First-principles data

Calculations on CeRh3 (space group Pm-3m) with GGA-PBEsol yield a unit cell volume of 63.92 Å³ and a number of atoms in the cell of 4.
With r2SCAN+rVV10, we obtain for α-Bi2O3 (space group P21/c, No. 14) a unit cell volume of 325.2 Å³ and a number of formula units Z of 4.
With GGA-PBEsol, we obtain for tetragonal MnFe3Co2Si2 (space group P-4m2, No. 115) a unit cell volume of 84.77 Å³ and a number of atoms in the cell of 8.
With r²SCAN, we obtain for Ti2CP2 (space group R-3m) a unit cell volume (hexagonal axes) of 205.2 Å³ and a number of atoms in the cell of 15.
Calculations on Ag3Ga2P3 (space group P-4m2) with r2SCAN+rVV10 yield a unit cell volume of 147.8 Å³ and a number of atoms in the cell of 8.
With DFT-LDA, we obtain for hexagonal MnBi (space group P63/mmc, No. 194) a unit cell volume (4 atoms) of 82.97 Å³ and a volume per atom of 20.74 Å³.
Calculations on hexagonal Nb4SnB2S (space group P-6m2, No. 187) with r²SCAN yield a unit cell volume (8 atoms) of 122.6 Å³.
Calculations on CsH2I (space group Pmmn) with r²SCAN yield a unit cell volume (8 atoms) of 253.0 Å³.
Calculations on orthorhombic Zr2SiGe (space group Pmn21, No. 31) with GGA-PBEsol yield a unit cell volume of 142.4 Å³, a number of formula units Z of 2 and a volume per atom of 17.79 Å³.
Calculations on CaTi4(AsO4)6 (space group R-3) with r²SCAN yield a unit cell volume (hexagonal axes, 105 atoms) of 1456 Å³ and a volume per atom of 13.87 Å³.
With GGA-PBEsol, we obtain for monoclinic Ta2V4N3 (space group C2/m, No. 12) a unit cell volume (Z = 2) of 201.7 Å³ and a volume per atom of 11.21 Å³.
With GGA-PBEsol, we obtain for cubic SrTiO3 (space group Pm-3m) a unit cell volume (Z = 1) of 58.74 Å³ and a volume per atom of 11.75 Å³.
With r2SCAN-L, we obtain for bcc Mo a unit cell volume of 31.62 Å³ and a number of atoms in the cell of 2.
Calculations on Ta2Mo2CN (space group I-4m2) with SevenNet-l3i5 (machine-learned potential) yield a unit cell volume of 156.7 Å³ and a number of atoms in the cell of 12.
With r2SCAN+U, we obtain for triclinic BaTmCo4O7 (space group P1, No. 1) a unit cell volume (26 atoms) of 348.7 Å³.
Calculations on Ba3SrAg4Se6 (space group Cm) with PET-OMAD-S (machine-learned potential) yield a unit cell volume of 747.8 Å³ and a number of atoms in the cell of 28.
With PET-OMAD-S+D3(BJ) (machine-learned potential), we obtain for monoclinic ordered BiSbSe1.5S0.5Te (space group Pm, No. 6) a unit cell volume (10 atoms) of 267.5 Å³.
Calculations on trigonal Ba3SrOs2O9 (space group P-3m1, No. 164) with r²SCAN yield a unit cell volume (15 atoms) of 221.4 Å³.
Calculations on cubic Ba2BiTaO6 with r²SCAN yield a unit cell volume of 638.0 Å³, a number of formula units Z of 4 and a volume per atom of 15.95 Å³.
With GGA-PBEsol, we obtain for Zr5In2C3 (space group R-3m) a unit cell volume (hexagonal axes, Z = 3) of 506.9 Å³ and a volume per atom of 16.90 Å³.
Calculations on WNb3 (space group R-3m) with GGA-PBE yield a unit cell volume (hexagonal axes, 12 atoms) of 209.2 Å³.
With MACE-MPA-0 (machine-learned potential), we obtain for tetragonal Cs2CaF4 (space group I4/mmm, No. 139) a unit cell volume (14 atoms) of 316.4 Å³.
Calculations on orthorhombic PbSnSbF (space group Amm2, No. 38) with rev-vdW-DF2 yield a unit cell volume (8 atoms) of 212.6 Å³.
With GGA-PBEsol, we obtain for orthorhombic Zr3Fe2Cu (space group Cmmm, No. 65) a unit cell volume (Z = 2) of 189.2 Å³.